Calculated properties

Au1 Y2 (space group Pnma, No. 62) by DFT-r2SCAN -> unscreened intraband plasma energy 2.36 eV, minimum principal-axis bare plasma energy ħω_p,min 2.13 eV, energy of the lowest plasmon mode 12.73 eV, −ε$_1$/ε$_2$ at 633 nm 0.07, solar-weighted absorptance of an optically thick sample 49 %, visible transmittance T$_{vis}$ at a film thickness of 10 nm 30 %
SrMg2InGa (space group I4mm) by DFT-r2SCAN -> unscreened intraband plasma energy 5.00 eV, minimum principal-axis bare plasma energy ħω_p,min 4.61 eV, energy of the lowest plasmon mode 11.37 eV, −ε$_1$/ε$_2$ at 633 nm 0.53, solar-weighted absorptance of an optically thick sample 41 %, visible transmittance T$_{vis}$ at a film thickness of 10 nm 29 %
La2 Ni2 Si1 (space group Immm, No. 71) by DFT-r2SCAN -> unscreened intraband plasma energy 2.97 eV, minimum principal-axis bare plasma energy ħω_p,min 2.42 eV, energy of the lowest plasmon mode 12.95 eV, −ε$_1$/ε$_2$ at 633 nm 0.06, solar-weighted absorptance of an optically thick sample 42 %, visible transmittance T$_{vis}$ at a film thickness of 10 nm 23 %
LaNi3Au2 (space group P6/mmm) by DFT-r2SCAN -> unscreened intraband plasma energy 3.45 eV, minimum principal-axis bare plasma energy ħω_p,min 2.93 eV, energy of the lowest plasmon mode 10.50 eV, −ε$_1$/ε$_2$ at 633 nm 0.13, solar-weighted absorptance of an optically thick sample 40 %, visible transmittance T$_{vis}$ at a film thickness of 10 nm 25 %